DFT results

[MACE-MPA-0+D3(BJ) (machine-learned potential)] Sn₃ZnO₄ (Amm2), -3% (001) biaxial strain (remark: without LO-TO splitting): highest phonon wavenumber at q = 0 (without LO–TO splitting) = 542 cm-1